Computed values

| Crystal | Symmetry | Method | Remark | Magnetic moment [μB/formula unit] |
|---|---|---|---|---|
| rubidium potassium fluoride Rb5KF7 | Cmcm | r²SCAN | - | 1.00 |
| intermetallic FePtCu | Imm2 | HISS | - | 3.60 |
| tantalum niobium vanadium sulfide Ta2NbVS8 | Pmm2 | r2SCAN+D3(BJ) | another spin order may be lower | 3.46 |
| calcium ruthenium oxide CaRu2O6 | P-31m | r²SCAN | - | 0.00 |
| Co1 Ge1 Na2 O4 | Pc | GGA-PBE | - | 3.00 |
| scandium iridium boride ScIr3B | Pm-3m | r²SCAN | - | 0.00 |
| Ca2FeO3Br | P4/nmm | r2SCAN+U+rVV10 | - | 0.00 |
| potassium barium sulfide K2Ba4S5 | P-3m1 | r2SCAN+rVV10 | - | 0.00 |